First-principles data

MACE-MPA-0 (machine-learned potential) run on stannite Cu2CdSnSe4 in I-42m finished: volume of the unit cell = 406.0 Å³, number of atoms in the cell = 16, volume per atom = 25.37 Å³
OFR2 run on NbTa2Ge2Si4 in C222 finished: volume of the unit cell = 267.9 Å³, number of formula units Z = 2, volume per atom = 14.88 Å³
r2SCAN+rVV10 run on In7Ge2P7 in R3m finished: volume of the unit cell (hexagonal axes) = 1210 Å³, number of atoms in the cell = 48
GGA-PBE run on Li6CoCl8 in Fm-3m finished: volume of the unit cell (60 atoms) = 1087 Å³
r²SCAN run on K2GeTe3O12 in R-3m finished: volume of the unit cell (hexagonal axes, 54 atoms) = 743.6 Å³
BEEF-vdW run on CaMgGa3 in I-4m2 finished: volume of the unit cell (Z = 2) = 216.7 Å³, volume per atom = 21.67 Å³
GGA-PBEsol run on Ru3As2P10 in P1 finished: volume of the unit cell (Z = 1) = 238.0 Å³, volume per atom = 15.87 Å³
BEEF-vdW run on BaAg2Si2 in I4/mmm finished: volume of the unit cell = 224.4 Å³, number of atoms in the cell = 10, volume per atom = 22.44 Å³
SevenNet-0 (machine-learned potential) run on Na2LiAlF6 in Fm-3m finished: volume of the unit cell (40 atoms) = 451.2 Å³
r2SCAN+rVV10 run on Zr3Rh2Cu in P4/mmm finished: volume of the unit cell (Z = 1) = 104.1 Å³
GGA-PBEsol run on LaYCu2Si2 in P-3m1 finished: volume of the unit cell (6 atoms) = 115.6 Å³
GGA-PBEsol run on La2NiCuSi4 in Amm2 finished: volume of the unit cell (16 atoms) = 285.0 Å³
LDA run on V6BC3 in Amm2 finished: volume of the unit cell = 177.3 Å³, number of atoms in the cell = 20
r²SCAN run on NaTl4Np3O12 in Im-3m finished: volume of the unit cell (40 atoms) = 644.4 Å³, volume per atom = 16.11 Å³
GGA-PBE run on Al3P2Sb in Imm2 finished: volume of the unit cell = 283.0 Å³, number of formula units Z = 2
LDA run on Co4PtNi in P6/mmm finished: volume of the unit cell = 66.48 Å³, number of atoms in the cell = 6
GGA-PBEsol run on Ruddlesden-Popper Ba2ZrS4 finished: volume of the unit cell (14 atoms) = 381.2 Å³
MS2 run on Co2MnSn in Fm-3m finished: volume of the unit cell = 206.9 Å³, number of formula units Z = 4
r2SCAN+rVV10 run on Li13Mg3 in Amm2 finished: volume of the unit cell (Z = 2) = 660.8 Å³, volume per atom = 20.65 Å³
r²SCAN run on K2GeH6 in P-3m1 finished: volume of the unit cell = 114.8 Å³, number of formula units Z = 1, volume per atom = 12.75 Å³
r²SCAN run on WHfO4 in Pmn2_1 finished: volume of the unit cell (Z = 2) = 143.1 Å³
PBE+D3(BJ) run on Se in Pbam finished: volume of the unit cell = 88.21 Å³, number of atoms in the cell = 4
GGA-PBEsol run on Hf3MoC4 in R-3m finished: volume of the unit cell (hexagonal axes) = 278.8 Å³, number of atoms in the cell = 24
r2SCAN+U+rVV10 run on NaFeCl4 in Cmc2_1 finished: volume of the unit cell = 566.4 Å³, number of formula units Z = 4